DFT-PBE predicts that LaYO3 [P3m1] has a conventional cell volume (Z = 1) of 76.00 Å³ and a volume per atom of 15.20 Å³.
DFT-r2SCAN gives CaTiRh [P4/nmm] a conventional cell volume of 133.6 Å³, a number of atoms in the cell of 6 and a volume per atom of 22.26 Å³.